crystal & symmetry & theory & result \\
\hline
C14H12N2Se4 & P-1 & r²SCAN+D4 & unit cell volume (Z = 1) 350.2 Å³ \\
Cu2Mg4V2O11 & C2/m, #12 & HSE06 & volume of the conventional unit cell 453.7 Å³; number of atoms in the cell 38 \\
Cd2Pb3S2Te3 & R3m & PET-OMAD-S+D3(BJ) (machine-learned potential) & unit cell volume (hexagonal axes, Z = 3) 1036 Å³ \\
ScBN2 & Cm, #8 & PBE & volume of the unit cell (16 atoms) 185.8 Å³ \\
Be2(NH3)B2N2F4 & P3, #143 & r²SCAN+rVV10 & cell volume (Z = 4) 572.3 Å³ \\
CdHg4Se5 & I-4m2, #119 & Stillinger-Weber (force field) & conventional cell volume 561.1 Å³; number of atoms in the cell 20; volume per atom 28.06 Å³ \\
AgIn2NiBi2 & F222, #22 & PBEsol & cell volume (Z = 4) 527.6 Å³ \\
Tl2CdSnSe4 & I-42m, #121 & RPBE & unit cell volume 520.8 Å³; number of formula units Z 2 \\
MgB2C2 & Pbcn, #60 & PBE & volume of the conventional unit cell (20 atoms) 192.2 Å³; volume per atom 9.610 Å³ \\
Nb3Ir2 & P4/mmm, #123 & PBEsol & volume of the conventional unit cell (10 atoms) 160.3 Å³; volume per atom 16.03 Å³ \\
La2CuSi2 & C2/m, #12 & PBEsol & unit cell volume (Z = 4) 437.0 Å³; volume per atom 21.85 Å³ \\
Ni5Al3 & Cmmm & EAM (force field) & unit cell volume 178.7 Å³; number of atoms in the cell 16; volume per atom 11.17 Å³ \\